Rh<sub>4</sub>Sn (space group #87)
functional: PBE
unit-cell volume (Z = 2): 151.9 Å³
volume per atom: 15.19 Å³

Li<sub>2</sub>TlNbO<sub>4</sub> (space group #121)
functional: r²SCAN
cell volume (Z = 2): 225.5 Å³

Hf<sub>7</sub>TiRu<sub>2</sub> (space group #1)
functional: r²SCAN
unit cell volume: 194.4 Å³
number of formula units Z: 1
volume per atom: 19.44 Å³

NiIn<sub>24</sub>As<sub>7</sub>Se<sub>48</sub> (space group #1)
functional: r²SCAN+rVV10
cell volume (Z = 1): 2171 Å³

Re<sub>6</sub>BC<sub>3</sub> (space group #187)
functional: r²SCAN
cell volume: 110.0 Å³
number of formula units Z: 1

La2PBr2 (space group P-3m1)
functional: vdW-DF3-opt2
unit-cell volume (5 atoms): 154.8 Å³
volume per atom: 30.95 Å³

Sm<sub>6</sub>Co<sub>6</sub>As<sub>17</sub> (space group #217)
functional: PBE
unit cell volume (58 atoms): 1157 Å³

BaSr5In2Ga2Sn4 (space group C2)
functional: MACE-MPA-0 (machine-learned potential)
conventional cell volume: 934.8 Å³
number of atoms in the cell: 28

Ba<sub>2</sub>Ag<sub>3</sub>Ga (space group #25)
functional: PET-OMat-S (machine-learned potential)
unit cell volume: 180.9 Å³
number of formula units Z: 1

RuCo<sub>4</sub>Si<sub>10</sub> (space group #166)
functional: PBE
conventional cell volume (hexagonal axes, 45 atoms): 597.1 Å³
volume per atom: 13.27 Å³

Ba2Mg6Sn3 (space group P-62m)
functional: PBEsol
unit cell volume: 317.4 Å³
number of formula units Z: 1

Ta<sub>2</sub>Co<sub>4</sub>AlAg (space group #65)
functional: PBE
volume of the conventional unit cell (Z = 2): 214.8 Å³

NaV<sub>2</sub>O<sub>4</sub> (space group #59)
functional: r²SCAN
unit cell volume (28 atoms): 330.4 Å³
volume per atom: 11.80 Å³

CaGa4 (space group I4/mmm)
functional: r²SCAN
cell volume V (Z = 2): 198.6 Å³
volume per atom: 19.86 Å³

Nb<sub>2</sub>SeS<sub>2</sub> (space group #5)
functional: r²SCAN+rVV10
unit-cell volume: 764.0 Å³
number of atoms in the cell: 40
volume per atom: 19.10 Å³

Hf<sub>2</sub>CN (space group #123)
functional: MACE-MPA-0 (machine-learned potential)
unit cell volume: 47.70 Å³
number of formula units Z: 1
volume per atom: 11.92 Å³

InGa<sub>3</sub>S<sub>4</sub> (space group #156)
functional: PET-MAD-S 1.6+D3(BJ) (machine-learned potential)
volume of the unit cell: 360.0 Å³
number of formula units Z: 2
volume per atom: 22.50 Å³

ZnS (space group #180)
functional: optB86b-vdW
volume of the unit cell: 107.2 Å³
number of formula units Z: 3

Nb<sub>4</sub>Cu<sub>3</sub> (space group #191)
functional: HISS
unit-cell volume: 106.5 Å³
number of atoms in the cell: 7

GaSbO4 (space group Pnc2)
functional: SevenNet-l3i5 (machine-learned potential)
cell volume (Z = 2): 132.3 Å³
volume per atom: 11.02 Å³

SrHgPb (space group #186)
functional: r²SCAN
unit cell volume: 183.1 Å³
number of atoms in the cell: 6

AgMoBr<sub>6</sub> (space group #148)
functional: r²SCAN+U+rVV10
unit cell volume (hexagonal axes): 640.8 Å³
number of formula units Z: 3

Hf5N4 (space group C2/m)
functional: r²SCAN
volume of the unit cell: 230.8 Å³
number of formula units Z: 2
volume per atom: 12.82 Å³

perovskite-type LuRh<sub>3</sub>B
functional: PBEsol
cell volume: 70.58 Å³
number of formula units Z: 1

Ta<sub>5</sub>NbC<sub>3</sub> (space group #157)
functional: PBEsol
cell volume: 122.8 Å³
number of formula units Z: 1

arsenopyrite-type RuSbTe
functional: r²SCAN+rVV10
cell volume: 264.6 Å³
number of formula units Z: 4

PtCo<sub>2</sub>CuAl<sub>4</sub> (space group #166)
functional: EAM (force field)
cell volume (hexagonal axes): 322.7 Å³
number of formula units Z: 3
volume per atom: 13.45 Å³

SiGe<sub>3</sub>O<sub>8</sub> (space group #25)
functional: rigid-ion Morse (force field)
volume of the unit cell: 219.5 Å³
number of formula units Z: 2

NaCoInF<sub>6</sub> (space group #163)
functional: r²SCAN+U
volume of the unit cell (18 atoms): 244.1 Å³

NaCl-type CeN
functional: PBEsol
cell volume V: 124.3 Å³
number of atoms in the cell: 8

CrGeTe<sub>2</sub> (space group #123)
functional: r²SCAN+rVV10
conventional cell volume: 98.04 Å³
number of atoms in the cell: 4
volume per atom: 24.51 Å³

RuPd<sub>2</sub>Ni<sub>3</sub>Si<sub>3</sub> (space group #38)
functional: PBEsol
volume of the unit cell (18 atoms): 218.9 Å³
volume per atom: 12.16 Å³